Computed values

ThCr2Si2-type SrCo₂Si₂(103) surface, top layer Co, then Si; r2SCAN; electron work function: 3.49 eV
monoclinic Cu8 Ni1 Zn3 in #6; r2SCAN; elastic constant C44: 26.9 GPa; elastic constant C55: 87.9 GPa; elastic constant C66: 90.4 GPa; elastic constant C15: 0.7 GPa; elastic constant C25: 0.1 GPa; elastic constant C35: 0.8 GPa
weberite-type Y₃TaO₇ in #20; r2SCAN; me*[001]: 0.83 m₀; electron effective mass along b: 2.3 m₀; me* along a: 3.8 m₀
monoclinic As3 C3 Mo2 V4 in #15; r2SCAN; cell volume per atom: 12.3 Å^3/atom
monoclinic Au4 Ta1 in #12, neutral antisite gold on the tantalum sublattice (Au_Ta), Au-rich limit, 30-atom supercell; r2SCAN+SOC (remark: doubtful: it includes the strain energy of another functional's geometry); defect formation energy: -0.45 eV
trigonal Ca1 Np1 O6 Tc1 in #163; r2SCAN; formation energy per atom: -2.70 eV atom⁻¹
tetragonal Ag1 Ca1 Cu1 in #129; PBEsol (remark: without LO-TO splitting); ω_max(Γ): 184 cm^-1
orthorhombic Ir1 Si1 Zr2 in #38; r2SCAN; cell volume per atom: 18.5 Å^3/atom
CaFe2O4 in Pnma; r2SCAN+U; Fe 3d electron count per atom (filled states): 5.7; normalized first moment of the occupied Fe 3d projected density of states about the VBM: -5.81 eV; O 2p electron count per atom (filled states): 5.2; normalized first moment of the occupied O 2p projected density of states about the VBM: -2.79 eV
rhombohedral Cd1 Pb3 S2 Se2 in #160, +1.2% [112̄0]/[11̄00] shear strain; HSE06; calculated VBM–CBM gap: 1.01 eV
monoclinic Ge3 O8 Sr2 in #14; r2SCAN; E_hull: 33 meV/atom; cohesive energy of the solid: 5.25 eV atom⁻¹; ρ: 4.37 g cm⁻³
La2Sc2Ge2O in I4/mmm; r2SCAN; saturation magnetisation μ_0M_s: 0.13 T; spin polarization ratio at the Fermi level: 44 %
tetragonal C₆H₂Ag₂N₂O₄ in #78; r2SCAN+rVV10; shear modulus G: 13.7 GPa; modulus of elasticity in tension: 36.6 GPa; Poisson ratio (ν): 0.34; ρ: 3.80 g cm⁻³; bulk modulus: 33.8 GPa; universal anisotropy: 1.9
cubic Cd1 Se4 Zn3 in #215, Se 3d5/2 photoelectron line; HSE06; binding energy EB (E_VBM = 0): 52.47 eV
trigonal Mg3 S1 Te2 in #164, +1% (101̄0) biaxial strain; DD-r2SCANH; calculated direct band gap: 2.470 eV
trigonal Eu1 F6 Ga1 Li1 in #163; r2SCAN; magnetic moment: 0.78 μ_B/atom
tetragonal Bi2 Fe1 La4 in #139; r2SCAN+rVV10; electric field gradient Vzz at Fe: -9.59 ×10²¹ V/m²; Fe quadrupolar asymmetry parameter ηQ: 0.00; electric field gradient Vzz at Bi: -3.77 ×10²¹ V/m²; Bi quadrupolar asymmetry parameter ηQ: 0.00; Bi quadrupolar coupling magnitude: 38.5 MHz; highest-frequency Bi NQR line: 6.41 MHz
Fr3BrF2 in Immm; r2SCAN+rVV10; avg. Bader charge (Fr): 0.88 e; avg. Bader charge (Br): -0.84 e; avg. Bader charge (F): -0.90 e
hexagonal La2 P2 Pt1 in #194; r2SCAN; Drude plasma energy ħΩ_p: 2.01 eV; rms Fermi velocity ⟨v_F²⟩^(1/2): 4.06 ×10⁵ m/s; resistivity–mean free path product (ρλ): 51.7 ×10⁻¹⁶ Ω m²; minimum unscreened plasma frequency: 1.51 eV; maximum plasma frequency: 2.21 eV; figure of merit ρλ along the optimal transport axis: 43.4 ×10⁻¹⁶ Ω m²
trigonal Al1 As3 Ga7 N5 in #156, -1.5% (0001) biaxial strain; PBEsol; calculated VBM–CBM gap: 0.00 eV
rhombohedral C2 Cu3 Ni3 in #155, 1/1 superlattice; PBEsol; cell volume per atom: 10.1 Å^3/atom
rhombohedral B1 Pt3 Zn1 in #166; r2SCAN; interband part of Im ε(ω) at a photon energy of 3 eV: 14; interband part of Im ε(ω) at a photon energy of 5 eV: 6.7
monoclinic Au1 Cu1 Te1 in #12; r2SCAN+rVV10; Cu 3d electron count per atom (filled states): 9.7; centroid of the occupied Cu 3d PDOS (EF = 0): -2.96 eV; Au 5d electron count per atom (filled states): 9.7; centroid of the occupied Au 5d PDOS (EF = 0): -4.90 eV; Te 5s electron count per atom (filled states): 1.9; centroid of the occupied Te 5s PDOS (EF = 0): -11.73 eV
PtC10N2H10Cl4 in C2/m; HSE06; calculated VBM–CBM gap: 2.01 eV
rhombohedral Cd4 S2 Te3 Zn1 in #160; PBEsol (remark: doubtful: the gap is so narrow that the bands may be crossed or inverted); calculated VBM–CBM gap: 0.10 eV
orthorhombic Rh1 Zn1 Zr1 in #63; r2SCAN; Zr 4d electron count per atom (filled states): 3.1; centroid of the occupied Zr 4d PDOS (EF = 0): -2.35 eV; Rh 4d electron count per atom (filled states): 8.4; centroid of the occupied Rh 4d PDOS (EF = 0): -2.91 eV; Zn 3d electron count per atom (filled states): 9.9; centroid of the occupied Zn 3d PDOS (EF = 0): -7.44 eV
orthorhombic Co1 Sc1 Si3 in #65; r2SCAN, with independent particles; imaginary part of the film's refractive index at 365 nm: 2.48; film n at 365 nm: 3.08
CdZnTe2 in Cm, Te on Zn's site, site 2a at 0.49 0 0.49; DD-RSH-CAM; double donor level (+2/+1) above Ev: 0.29 eV; double donor level (+2/+1) below Ec: 1.97 eV; donor level (+1/0) above Ev: 0.59 eV; donor level (+1/0) below Ec: 1.66 eV; acceptor level (0/-1) above Ev: 1.42 eV; acceptor level (0/-1) below Ec: 0.84 eV
trigonal Ga2 O3 Sn2 in #147; r2SCAN+rVV10; formation energy per atom: -1.46 eV atom⁻¹
monoclinic Ba1 K2 Np1 Se4 in #10; r2SCAN+rVV10; electric field gradient Vzz at Ba: -7.66 ×10²¹ V/m²; Ba quadrupolar asymmetry parameter ηQ: 0.95; Ba quadrupolar coupling magnitude: 43.7 MHz; highest-frequency Ba NQR line: 25.0 MHz
orthorhombic B1 C2 Mo1 W1 in #25, 2/2 superlattice; PET-MAD-S 1.6 (machine-learned potential); formation energy per atom: 0.28 eV atom⁻¹
tetragonal Ni1 Pd1 V2 in #123; r2SCAN; shear modulus G: 85.5 GPa; modulus of elasticity in tension: 222 GPa; Poisson ratio (ν): 0.30; ρ: 8.60 g cm⁻³; bulk modulus: 183 GPa; universal anisotropy: 2.7